| Formula | Symmetry | Case | Theory | Remark | Heat of formation [eV atom⁻¹] | measured |
|---|---|---|---|---|---|---|
| TlGaCl4 | P2_1/m | - | r²SCAN+rVV10 | - | -1.39 | - |
| NaOsO4 | I4_1/a | - | r2SCAN meta-GGA | - | -1.35 | - |
| Pd4Te | P-42_1c | - | r²SCAN+SOC | - | -0.19 | - |
| AsTe3 | Cmmm | - | r²SCAN+rVV10 | - | 0.11 | - |
| Ca2YIn9 | P4/mmm | - | r2SCAN meta-GGA | - | -0.45 | - |
| W2Mo4RuAg | Pmmm | - | HSE06 hybrid DFT | doubtful: it includes the strain energy of another functional's geometry | 0.36 | - |
| Sr2Pd2Ge | Fdd2 | - | r2SCAN meta-GGA | - | -0.76 | - |
| W5B21 | P6_3/m | - | r²SCAN+rVV10 | - | -0.23 | - |
| In15GaN16 | I-43m | - | r²SCAN+rVV10 | - | -0.16 | - |
| ordered Hf0.75Ti0.25Fe | P4/mmm | - | HSE06 hybrid DFT | doubtful: it includes the strain energy of another functional's geometry | 0.10 | - |
| ordered SnHgS0.5TeSe0.5 | Pm | - | r²SCAN+rVV10 | - | -0.22 | - |
| La2Pd2Si3 | Cmcm | - | r2SCAN meta-GGA | - | -0.89 | - |
| C15 NbCo2 | Fd-3m | - | AM05 | - | -0.20 | formation enthalpy = -0.198 eV/atom (298 K) |
| Ni5SnSe2 | I4/mmm | nanosheet, 1 layer | SevenNet-0 (machine-learned potential) | doubtful: it includes the strain energy of another functional's geometry | -0.30 | - |
| ScLiO2 | P6_3/mmc | - | optB88-vdW | - | -3.20 | - |
| Ca2Pd8As | Amm2 | - | r2SCAN meta-GGA | - | -0.55 | - |